LaMg11Ag (C2/m) was studied in r2SCAN meta-GGA, where its bulk modulus B equals 43 GPa.

VO (C2/m) was studied in r2SCAN+U, where its bulk modulus B equals 172 GPa.

the barium cadmium platinum oxide BaCdPt$_2$O$_6$ (No. 38) was studied in MACE-MPA-0 (machine-learned potential) (remark: doubtful: the cell is unstable against strain in DFT), where its bulk modulus B equals 116 GPa.

Within r2SCAN meta-GGA, intermetallic Zr$_5$Mn$_4$In (No. 123) is found to have a bulk modulus B of 84 GPa.

Within r2SCAN meta-GGA, LiNd2RuO6 (P21/c) is found to have a bulk modulus B of 122 GPa.

the calcium antimonide Ca$_5$Sb$_4$ (No. 64) was studied in r2SCAN+rVV10, where its bulk modulus B equals 42 GPa.

intermetallic Sc$_2$AgZn (No. 63) was studied in r2SCAN meta-GGA, where its bulk modulus B equals 85 GPa.

Within r2SCAN+rVV10, Bi2Sn2Te2S3 (P-3m1) is found to have a bulk modulus B of 37 GPa.

Within r2SCAN meta-GGA, Zr5ZnBi3 (P63/mcm) is found to have a bulk modulus B of 109 GPa.

Within r2SCAN meta-GGA, LaPt6Ge3Si (P-6m2) is found to have a bulk modulus B of 186 GPa.

intermetallic CaMg$_5$Pt$_2$ (No. 71) was studied in r2SCAN meta-GGA, where its bulk modulus B equals 55 GPa.

intermetallic Nb$_3$W$_5$ (No. 229) was studied in PET-OMat-S (machine-learned potential), where its bulk modulus B equals 246 GPa.

Within r2SCAN meta-GGA, intermetallic ScZrAl$_4$ (No. 216) is found to have a bulk modulus B of 109 GPa.

Within r2SCAN meta-GGA, the niobium vanadium germanide Nb$_4$VGe$_3$ (No. 140) is found to have a bulk modulus B of 184 GPa.

the dysprosium nickel silicide Dy$_6$Ni$_{16}$Si$_7$ (No. 225) was studied in r2SCAN meta-GGA, where its bulk modulus B equals 130 GPa.

Within r2SCAN meta-GGA, the nickel indium tin antimonide Ni$_6$In$_2$Sn$_3$Sb (No. 25) is found to have a bulk modulus B of 122 GPa.